DFT results

crystal & space group & functional & result \\
\hline
ordered Mg$_{0.125}$Cd$_{0.875}$Te & F$\bar{4}$3m, no. 216 & r2SCAN+rVV10 & mean Bader basin volume V$_{Bader}$ of Mg 7.7 Å³; mean Bader basin volume V$_{Bader}$ of Cd 24.5 Å³; mean Bader basin volume V$_{Bader}$ of Te 46.4 Å³ \\
Ta$_{2}$Pt$_{3}$Se$_{8}$ & Pbam, no. 55 & DFT (r2SCAN) & mean Bader basin volume V$_{Bader}$ of Pt 20.0 Å³; mean Bader basin volume V$_{Bader}$ of Ta 12.8 Å³; mean Bader basin volume V$_{Bader}$ of Se 27.2 Å³ \\
Cs$_{4}$Pa$_{3}$UO$_{12}$ & Im$\bar{3}$m, no. 229 & DFT (r2SCAN) & mean Bader basin volume V$_{Bader}$ of Cs 27.9 Å³; mean Bader basin volume V$_{Bader}$ of Pa 15.8 Å³; mean Bader basin volume V$_{Bader}$ of U 15.6 Å³; mean Bader basin volume V$_{Bader}$ of O 14.2 Å³ \\
Ba$_{2}$SrB$_{18}$ & P4/mmm, no. 123 & DFT (r2SCAN) & mean Bader basin volume V$_{Bader}$ of Ba 21.8 Å³; mean Bader basin volume V$_{Bader}$ of Sr 17.0 Å³; mean Bader basin volume V$_{Bader}$ of B 9.4 Å³ \\
Sr$_{2}$CuZn$_{6}$Al & R$\bar{3}$m, no. 166 & DFT (r2SCAN) & mean Bader basin volume V$_{Bader}$ of Sr 21.4 Å³; mean Bader basin volume V$_{Bader}$ of Cu 17.2 Å³; mean Bader basin volume V$_{Bader}$ of Zn 21.0 Å³; mean Bader basin volume V$_{Bader}$ of Al 19.4 Å³ \\
Ag$_{3}$Mn$_{3}$TiS$_{8}$ & R$\bar{3}$m, no. 166 & DFT (r2SCAN) & mean Bader basin volume V$_{Bader}$ of Ag 17.8 Å³; mean Bader basin volume V$_{Bader}$ of Mn 10.2 Å³; mean Bader basin volume V$_{Bader}$ of Ti 8.9 Å³; mean Bader basin volume V$_{Bader}$ of S 23.0 Å³ \\
MoFe$_{2}$P$_{12}$ & Pbcn, no. 60 & DFT (r2SCAN) & mean Bader basin volume V$_{Bader}$ of Mo 13.5 Å³; mean Bader basin volume V$_{Bader}$ of Fe 9.9 Å³; mean Bader basin volume V$_{Bader}$ of P 15.3 Å³ \\
Ca$_{2}$NbN$_{3}$ & Cmce, no. 64 & DFT (r2SCAN) & mean Bader basin volume V$_{Bader}$ of Ca 13.1 Å³; mean Bader basin volume V$_{Bader}$ of Nb 11.9 Å³; mean Bader basin volume V$_{Bader}$ of N 18.4 Å³ \\